DFT (PBE) run on VAg₂RbS₄ [P-42m] finished: volume = 31.4 Å^3/atom
DFT (r2SCAN) run on V₂TlCs₃O₆F₂ [P2₁/m] finished: volume = 21.2 Å^3/atom